DFT results

CaCo2SbN (Cmcm) by r2SCAN -> mean Bader basin volume V_Bader of Ca 12.7 Å^3, mean Bader basin volume V_Bader of Co 13.6 Å^3, mean Bader basin volume V_Bader of Sb 24.2 Å^3, mean Bader basin volume V_Bader of N 13.8 Å^3
PrMn2Si2 (I4/mmm), (104) surface by r2SCAN -> surface energy σ 1.36 J/m2
triclinic C7H14Cl2N4O2Zn (P-1) by r2SCAN+rVV10 -> electric field gradient Vzz at Zn -5.56 ×10²¹ V/m², Zn-site field-gradient asymmetry parameter 0.63, Zn quadrupolar coupling constant CQ (absolute value) 16.4 MHz, highest Zn NQR frequency 4.62 MHz
rhombohedral Cu4P3Rb (R-3m) by HSE06 -> lowest zone-center optical phonon frequency (negative if imaginary) 58.19 cm-1
orthorhombic GaK (Pnma) by HSE06 -> computed electronic gap between occupied and empty levels 0.000 eV
In/In2AsP(110) contact by r2SCAN with HSE06 band edges (remark: this method failed a lab check: a barrier's change between two contacts on one III–V crystal; this method failed a lab check: a barrier's change between two nitrides or other such compounds on Si or Ge) -> electron injection barrier 0.10 eV, hole injection barrier 0.65 eV
γ-GeSe4Sr2 by r2SCAN+rVV10 -> formation enthalpy -1.51 eV atom⁻¹
rhombohedral MgGa2O4 (magnesium gallium oxide) (R3m) by r2SCAN (remark: signs depend on the cell's orientation) -> ionic contribution to the electro-optic coefficient r33 -0.27 pm/V, ionic contribution to the electro-optic coefficient r22 -0.32 pm/V, ionic contribution to the electro-optic coefficient r51 0.27 pm/V, ionic contribution to the electro-optic coefficient r13 0.04 pm/V